Calculated properties

compound & space group & functional & remark & result \\
\hline
Ga$_6$ON$_5$ & R3m, #160 & r2SCAN meta-GGA & - & cell volume (hexagonal axes) 830.2 Å³; number of atoms in the cell 72 \\
TiIrRuAl$_6$ & P4mm, #99 & PET-OMat-S (machine-learned potential) & - & conventional cell volume 162.2 Å³; number of atoms in the cell 9 \\
TiPd$_5$Si$_4$ & P4/mmm, #123 & HSEsol & - & unit cell volume 139.3 Å³; number of atoms in the cell 10 \\
Zr$_2$Ta$_2$C$_3$ & C2/m, #12 & r2SCAN meta-GGA & - & conventional cell volume (Z = 2) 188.9 Å³ \\
CsVN$_2$ & Fd-3m, #227 & N12-SX & - & cell volume (32 atoms) 568.9 Å³; volume per atom 17.78 Å³ \\
NaTa$_2$H$_7$ & Cmcm, #63 & DFT (PBE) & - & unit cell volume (40 atoms) 324.4 Å³; volume per atom 8.110 Å³ \\
Cu2NiSn & P4/mmm & HSE06 hybrid DFT & - & unit cell volume 54.78 Å³; number of formula units Z 1 \\
K2CaCdAs2 & Ibam & HSEsol & - & cell volume (Z = 4) 709.0 Å³; volume per atom 29.54 Å³ \\
PbTiS$_2$Se$_2$ & P3m1, #156 & DFT-LDA & - & cell volume (Z = 2) 258.8 Å³ \\
HfZrNi2Au & Cmmm & r2SCAN meta-GGA & - & unit cell volume 319.8 Å³; number of formula units Z 4 \\
AuSbS2 & P3m1 & PET-MAD-S 1.6 (machine-learned potential) & - & cell volume V 104.8 Å³; number of formula units Z 1 \\
MgCdBe$_2$S$_4$ & Pc, #7 & r2SCAN meta-GGA & - & volume of the unit cell 298.4 Å³; number of formula units Z 2; volume per atom 18.65 Å³ \\
ordered Ge$_{2.5}$Si$_{1.5}$C & R3m, #160 & BEEF-vdW & - & volume of the unit cell (hexagonal axes) 543.8 Å³; number of atoms in the cell 30 \\
Ga$_4$Al$_2$N$_5$Sb & Cm, #8 & PET-OMAD-S (machine-learned potential) & doubtful: it relaxed to a cell whose proportions differ from the given one's by over 8% & cell volume V (Z = 2) 318.9 Å³ \\
Zn$_2$Se$_3$O & Pn-3m, #224 & DFT (PBEsol) & - & unit cell volume (Z = 2) 214.0 Å³ \\
quaternary Heusler CrFeCoGe & F-43m & DFT (PBEsol) & - & conventional cell volume (Z = 4) 179.1 Å³ \\
BeZn$_2$Te$_3$ & Imm2, #44 & r2SCAN meta-GGA & - & unit cell volume (Z = 2) 317.6 Å³; volume per atom 26.47 Å³ \\
Ti$_2$ZnSn & P4/mmm, #123 & rMS-RPBEl & - & volume of the conventional unit cell 69.50 Å³; number of atoms in the cell 4 \\
SrTiN$_2$ & P4/nmm, #129 & r2SCAN meta-GGA & - & cell volume V 116.7 Å³; number of formula units Z 2; volume per atom 14.59 Å³ \\
Ti6VMoC6N2 & Pm & GFN1-xTB (tight binding) & - & cell volume V (16 atoms) 148.5 Å³; volume per atom 9.284 Å³ \\
Y$_2$InP$_3$ & P-6m2, #187 & PET-OMAD-S (machine-learned potential) & - & conventional cell volume 132.0 Å³; number of formula units Z 1 \\
KCaAs & P4/nmm, #129 & MACE-MPA-0 (machine-learned potential) & - & unit cell volume (Z = 2) 198.1 Å³ \\
CaAgN & P4$_2$/mmc, #131 & DFT (PBEsol) & - & volume of the unit cell (Z = 2) 102.1 Å³ \\
CoRu$_2$Si$_6$ & Immm, #71 & DFT (PBE) & - & cell volume 254.7 Å³; number of formula units Z 2 \\